DFT results

Compound	Symmetry	System	Functional	Result
La$_{2}$CoPt$_{3}$Si$_{4}$	P-4m2, no. 115	-	DFT (r2SCAN)	minimum cobalt–silicon bond distance d$_{min}$ 2.45 Å; minimum platinum–silicon bond distance d$_{min}$ 2.45 Å; minimum lanthanum–platinum bond distance d$_{min}$ 3.25 Å
GeHfO$_{3}$	Pm-3m, no. 221	-	TM	median energy of optical excitations 4.459 eV
Au$_{3}$NbTe$_{4}$	P-43m, no. 215	Nb self-interstitial	r²SCAN+rVV10 with HSE06 band edges	(2+/+) thermodynamic transition level above the valence band edge 0.18 eV; (2+/+) thermodynamic transition level below the conduction band edge 1.39 eV; (+/0) thermodynamic transition level above the valence band edge 0.94 eV; (+/0) thermodynamic transition level below the conduction band edge 0.64 eV; (0/-) thermodynamic transition level above the valence band edge 1.11 eV; (0/-) thermodynamic transition level below the conduction band edge 0.46 eV
CsRb2Ca2Cl7	I4/mmm	-	r²SCAN + spin-orbit coupling	r2SCAN E$_{g}$ w/ SOC 5.83 eV
defect chalcopyrite zinc indium telluride	-	-	DFT (r2SCAN)	ion-clamped dielectric constant (r²SCAN) 8.73
Mg$_{2}$CdZnS$_{4}$	Cm, no. 8	-	SevenNet-0 (machine-learned potential)	enthalpy of formation -1.06 eV atom⁻¹
MnIr$_{3}$	I4/mmm, no. 139	-	DFT (r2SCAN)	Mn 3d partial density of states at the Fermi level per eV per Mn atom 0.62; Ir 5d partial density of states at the Fermi level per eV per Ir atom 0.87
Sc3HfNi2	Pmc21	-	DFT (r2SCAN)	abs. cross section per particle volume (small sphere in water, 400–700 nm) 14 μm²/μm³; abs. cross section per particle volume (small sphere in water, 700–1350 nm) 5.9 μm²/μm³
Fe$_{6}$Ga$_{2}$N	P4/mmm, no. 123	-	DFT (r2SCAN)	minimum iron–nitrogen bond distance d$_{min}$ 1.92 Å; first-neighbor distance r(Fe–Fe) 2.49 Å; minimum iron–gallium bond distance d$_{min}$ 2.56 Å
Cd$_{8}$TeSe$_{4}$S$_{3}$	P3m1, no. 156	-	PET-OMAD-S+D3(BJ) (machine-learned potential)	G$_{H}$ 13.90 GPa; Young's modulus (Voigt–Reuss–Hill average) 38.58 GPa; elastic stiffness c11 76.00 GPa; elastic stiffness c12 51.17 GPa; elastic stiffness c13 42.91 GPa; elastic stiffness c33 88.57 GPa
TlCdMnCl5	C2/c	-	r²SCAN+U+rVV10	Mn quadrupolar coupling magnitude 15.1 MHz; highest zero-field quadrupole resonance frequency of the Mn nuclei 4.10 MHz
TiFeCoSi	F-43m	+1.5% biaxial strain in the (001) plane	MACE-MPA-0 (machine-learned potential)	lowest optical-branch frequency at the BZ center (negative for an imaginary mode) 223.8 cm^-1